Simulation summary

We ran HSE06 on the (010) surface plane of YCd4O(BO3)3 (No. 8) (O-terminated, with B beneath, from the bulk band edges) and found that its surface ionization energy is 9.3 eV. When C5H8NO8PSr2 (No. 2) is calculated with HSE06, the theoretical band gap is 5.9 eV. We ran r2SCAN+rVV10 on amorphous In85W15 oxide (remark: a learned potential made the glass) and found that its density is 7.008 g/cm³, its Young's modulus is 101.361 GPa, its mean coordination of the cations is 5.673, its mean bond length is 2.122 Å and its formation energy is -1.894 eV/atom. When electrons in Sb2S3 (P21/c) is calculated with r2SCAN with spin–orbit coupling, the highest power factor over relaxation time (300 K) is 5.2 ×10¹⁰ W/(m K² s), the highest power factor over relaxation time (600 K) is 16 ×10¹⁰ W/(m K² s) and the highest power factor over relaxation time (900 K) is 27 ×10¹⁰ W/(m K² s).